DFT results

r²SCAN+U gives K2NiF5 [Immm] a volume of the unit cell of 248.2 Å³ and a number of formula units Z of 2.